Compound	Symmetry	Functional	Result
Cu₂CdSiTe₂Se₂	Fmm2	r²SCAN	electron-phonon contribution to the band gap temperature coefficient at 300 K (fixed lattice) -0.15 meV/K; fixed-lattice el-ph contribution to ΔE_g(ZPR) -28 meV; explicit electron-phonon contribution to the E_g shift at 300 K (zero-point plus thermal) -60 meV
Ag₂ZnSiS₄	Pc	r²SCAN	dE_g/dT due to thermal expansion at 300 K -0.07 meV/K; zero-point lattice expansion (ZPLE) contribution to the band gap ZPR -20 meV; thermal expansion contribution to the band gap renormalization at 300 K (including zero-point expansion) -30 meV
LiBiF4	I41/a	r²SCAN	dE_g/dT due to thermal expansion at 300 K -0.07 meV/K; zero-point lattice expansion (ZPLE) contribution to the band gap ZPR -15 meV; thermal expansion contribution to the band gap renormalization at 300 K (including zero-point expansion) -26 meV
B₆As	R-3m	r²SCAN	electron-phonon contribution to the band gap temperature coefficient at 300 K (fixed lattice) -0.22 meV/K; fixed-lattice el-ph contribution to ΔE_g(ZPR) -153 meV; explicit electron-phonon contribution to the E_g shift at 300 K (zero-point plus thermal) -182 meV